formula & space group & theory & result \\
\hline
1T-PtSe2 & - & r2SCAN+rVV10 & unit cell volume (Z = 1) 63.54 Å³; volume per atom 21.18 Å³ \\
Ca2AgBiS4 & P2/c & r²SCAN & unit cell volume (Z = 2) 365.3 Å³ \\
Hf2NbSe2Te4 & P3m1 & r2SCAN+D3(BJ) & unit cell volume 246.4 Å³; number of formula units Z 1; volume per atom 27.37 Å³ \\
Nb7Ni & Im-3m & BEEF-vdW & unit cell volume (Z = 2) 276.8 Å³; volume per atom 17.30 Å³ \\
Sr2(C2HO4)2(C2O4)·2H2O & P21/c & r2SCAN+rVV10 & unit cell volume (Z = 2) 598.6 Å³ \\
As4BCs6Ga & C2 & PET-MAD-S 1.6+D3(BJ) (machine-learned potential) & unit cell volume 995.6 Å³; number of formula units Z 2 \\
SiGe & I-4m2 & PBEsol & unit cell volume 66.87 Å³; number of formula units Z 2; volume per atom 16.72 Å³ \\
La2Y2PSbBi2 & P2/m & LDA & unit cell volume 235.6 Å³; number of atoms in the cell 8; volume per atom 29.45 Å³ \\
Ag5Ga2La & Immm & r²SCAN & unit cell volume 321.1 Å³; number of formula units Z 2 \\
AlInN2 & P3m1 & PBEsol & unit cell volume (8 atoms) 103.0 Å³ \\
Br6Cs2LiSb & Fm-3m & r²SCAN & unit cell volume (40 atoms) 1365 Å³ \\
Ca2Ga4SrZn5 & C2 & LDA & unit cell volume (Z = 2) 435.6 Å³; volume per atom 18.15 Å³ \\
lautite (AsCuS) & - & r²SCAN & unit cell volume 231.3 Å³; number of formula units Z 4 \\
BiK4O12Pu3 & P-1 & r2SCAN+U & unit cell volume 314.6 Å³; number of formula units Z 1 \\
CdI2-type Se2Sn & - & rev-vdW-DF2 & unit cell volume (Z = 1) 80.85 Å³; volume per atom 26.95 Å³ \\
Se2SnTa & P-6m2 & rev-vdW-DF2 & unit cell volume (Z = 1) 96.55 Å³ \\
SbSe3SnTl & C2/m & r2SCAN+rVV10 & unit cell volume (Z = 4) 659.5 Å³ \\
As2Ga4NSb & Pm & PET-OMat-S (machine-learned potential) & unit cell volume 172.5 Å³; number of formula units Z 1 \\
Na2AlH5 & P4/mmm & LDA & unit cell volume (Z = 1) 91.73 Å³ \\
Cs2ZnPbCl6 & Fm-3m & vdW-DF3-opt1 & unit cell volume 1160 Å³; number of formula units Z 4 \\
Al2Hf & Cmmm & HSE06 & unit cell volume (Z = 4) 211.1 Å³ \\
B2NP & Cm & PBEsol & unit cell volume 204.6 Å³; number of atoms in the cell 24 \\
ikunolite (Bi4S3) & - & optB86b-vdW & unit cell volume (hexagonal axes, 21 atoms) 592.8 Å³ \\
L21 GeMnRu2 & - & PET-OMATPES (a learned potential that was trained on r2SCAN), at its own relaxed structure and not DFT's & unit cell volume 212.8 Å³; number of formula units Z 4; volume per atom 13.30 Å³ \\